Calculations on Ba1 Cu4 La3 O12 in Im-3, No. 204 with DFT-r2SCAN (remark: the crystal is unstable) yield a ΔE for O2 release of -1.44 eV per molecule.